We ran HSEsol on triclinic Mg20BeSe21 [P1] and found that its total spin moment is 0.00 μB per formula unit.
We ran r2SCAN+U on trigonal Ba2NdFe3O9 [P-3c1] (remark: 4f moments left out) and found that its magnetic moment is 0.00 μB per formula unit.
When hexagonal SrMgAl [P-62m] is calculated with DFT (r2SCAN), the total spin moment is 0.00 μB/formula unit.
We ran r2SCAN+rVV10 on C2H9P2O6N [P-1] and found that its total spin moment per formula unit is 0.00 μB.
When tetragonal SrMg3Ga [P4/nmm] is calculated with DFT (PBEsol), the magnetic moment per formula unit is 0.00 μB.
We ran DFT (r2SCAN) on rhombohedral Ba4PbBi3O12 [R-3] and found that its total magnetization per formula unit is 0.00 μ_B.
When rhombohedral CrHgO2 [R-3m] is calculated with DFT (PBEsol) (remark: another spin order may be lower), the magnetic moment is 2.34 μB/formula unit.
We ran r2SCAN+rVV10 on Zr4Se9S3 [Pm] and found that its magnetic moment per formula unit is 0.00 μB.
When monoclinic Hf8SnTe7Se32 [C2/m] is calculated with vdW-DF-cx, the total magnetic moment is 0.00 μB/formula unit.
We ran hybrid DFT (HSE06) on Ba5Au2O8 [I4/mmm] and found that its net moment is 0.00 μB/formula unit.
We ran DFT (r2SCAN) on triclinic BaHf6N9 [P-1] and found that its total spin moment per formula unit is 0.00 μB.
When rhombohedral Cs2LaU3O12 [R-3m] is calculated with DFT (r2SCAN), the total spin moment is 0.98 μB/formula unit.
We ran r2SCAN+U on tetragonal Cu7NiO8 [P4/mmm] and found that its total spin moment is 0.00 μB per formula unit.
We ran LDA (VWN) on monoclinic CuCl2 [P21/c] and found that its net moment is 0.00 μB/formula unit.
When Sc2SnS4 [Pnma] is calculated with DFT (r2SCAN), the magnetic moment is 0.00 μB/formula unit.
We ran DFT (r2SCAN) on tetragonal Ca5Ga19Si [I4] and found that its magnetic moment per formula unit is 0.00 μB.
We ran r2SCAN+rVV10 on hexagonal AlCo3Ge2 [P6/mmm] (remark: another spin order may be lower) and found that its magnetic moment per formula unit is 0.63 μB.
We ran SCAN on LiVC2O6 [R32] (remark: another spin order may be lower) and found that its magnetic moment is 2.0 μB/formula unit.
When SrNbO2 [P4/mmm] is calculated with DFT (r2SCAN), the total spin moment is 0.00 μB/formula unit.
We ran r2SCAN+U on monoclinic Na4FeO5 [C2/m] and found that its magnetic moment per formula unit is 0.00 μB.
We ran DFT (r2SCAN) on tetragonal Na2Ba3Sc2O5Se2 [I4/mmm] and found that its magnetic moment is 0.00 μB per formula unit.
We ran r2SCAN+rVV10 on orthorhombic KAlTa4Te4 [C222] and found that its net moment per formula unit is 0.00 μB.
We ran DFT-LDA on tetragonal TiCoAl2 [I4/mmm] (remark: another spin order may be lower) and found that its total spin moment is 1.26 μB/formula unit.
When orthorhombic NpSeS [Cmcm] is calculated with DFT (r2SCAN) (remark: the magnetic order is undecided), the magnetic moment is 3.8 μB per formula unit.